{"formula": "AsOsP3Si2", "sg": "Cmc21", "xc": "DFT-r2SCAN", "density [g/cm³]": 5.78, "cohesive energy [eV/atom]": 4.67}
{"formula": "Hf3Mg2O13Ta2", "sg": "C2/m", "xc": "DFT-PBE", "magnetic moment [μB/atom]": 0.00}
{"formula": "gallium-doped silicon grown at 1000 °C with a dopant concentration of 10^19.78 cm⁻³", "xc": "r²SCAN", "log10 of the holes per cm³": 19.78}
{"formula": "AlAg", "sg": "P4/nmm", "xc": "DFT-PBEsol", "density of states within about 0.2 eV of the Fermi level [states/eV per atom]": 0.385, "mean Fermi velocity [10⁵ m/s]": 8.826, "Drude plasma energy (mean over directions) [eV]": 8.318, "Drude plasma energy (in the basal plane) [eV]": 8.892, "Drude plasma energy (along c) [eV]": 7.029, "resistivity times mean free path, ρλ (mean over directions) [10⁻¹⁶ Ω m²]": 7.796}
{"formula": "Ga2Al2SiO8", "sg": "C2/m", "case": "(001) surface, 22.3 Å film", "xc": "DFT-PBEsol", "surface energy [J/m2]": 1.76}
{"formula": "LiO2Pm", "sg": "P4/mmm", "xc": "DFT-r2SCAN", "formation energy [eV/atom]": -2.90}
{"formula": "zirconium oxysulfide (ZrOS)", "sg": "R-3m", "observed": "ZrOS (cubic, P213): density 4.87 g/cm³", "xc": "r²SCAN+D4", "density [g/cm³]": 4.54, "energy above competing phases [meV/atom]": 78}
{"formula": "lutetium monosulfide (LuS)", "sg": "Fm-3m", "case": "using the ScS cell parameters", "xc": "DFT-PBE", "density of states within about 0.2 eV of the Fermi level [states/eV per atom]": 0.378, "mean Fermi velocity [10⁵ m/s]": 10.20}
{"formula": "LiSc2Al", "sg": "Fm-3m", "xc": "DFT-PBEsol", "logarithmic mean energy of the phonons that couple [meV]": 22.4, "product of λ and the phonons' mean square energy [meV²]": 152}
{"formula": "double perovskite Ca2FeO6Re", "xc": "r²SCAN+U", "formation energy [eV/atom]": -2.49}
{"formula": "Co6NbTa", "sg": "P-6m2", "case": "-2.4% (0001) biaxial strain", "xc": "DFT-PBEsol", "theoretical band gap [eV]": 0.00}
{"formula": "AlIrLa", "sg": "P4/nmm", "xc": "DFT-PBE", "magnetic moment [μB/atom]": 0.00}
{"formula": "WMoIrPt", "sg": "Pmm2", "xc": "DFT-r2SCAN", "bulk modulus [GPa]": 328}
{"formula": "GeHf2O8Sn", "sg": "P2/m", "xc": "SevenNet-0 (machine-learned potential)", "lowest optical phonon at the zone centre (negative if imaginary) [cm⁻¹]": 80.07}
{"formula": "FeNaS2", "sg": "R3m", "xc": "DFT-r2SCAN", "largest atomic moment [μB]": 3.77, "magnetisation [T]": 0.00, "lead of parallel spins over the best other order [meV per magnetic atom]": -97}
{"formula": "CaF6Sn", "sg": "Fm-3m", "xc": "vdW-DF-C09", "volume [Å³/atom]": 18.7}
{"formula": "BeCaI4", "sg": "I41/a", "xc": "DFT-HSE06", "theoretical band gap [eV]": 3.95}
{"formula": "LiMnNiSi", "sg": "F-43m", "xc": "DFT-PBE", "volume [Å³/atom]": 11.8}
{"formula": "BaF8Lu2", "sg": "I222", "xc": "DFT-PBE", "volume [Å³/atom]": 13.7}
{"formula": "AlAsF6", "sg": "R-3", "case": "gap: G0W0", "xc": "the Bethe-Salpeter equation (on r²SCAN's bands, from G0W0's gap)", "theoretical photon energy of the first bright exciton (counted from G0W0's gap) [eV]": 6.81}
{"formula": "Te2Y", "sg": "P4/nmm", "xc": "vdW-DF-cx", "volume [Å³/atom]": 28.4}
{"formula": "antifluorite lithium selenide", "sg": "Fm-3m", "observed": "density 2.83 g/cm³ (fluorite, X-ray), cohesive energy 3.34 eV per atom (heats of formation)", "xc": "r²SCAN+rVV10", "density [g/cm³]": 2.91, "energy above competing phases [meV/atom]": -329, "cohesive energy [eV/atom]": 3.40}
{"formula": "Li3MnO5Rh", "sg": "C2/m", "xc": "DFT-r2SCAN", "density [g/cm³]": 4.93, "energy above competing phases [meV/atom]": 20, "cohesive energy [eV/atom]": 4.66}
{"formula": "TiAl3-type InPd3", "sg": "I4/mmm", "xc": "DFT-r2SCAN", "logarithmic mean energy of the phonons that couple in r2SCAN [meV]": 13.1, "product of λ and the phonons' mean square energy [meV²]": 31}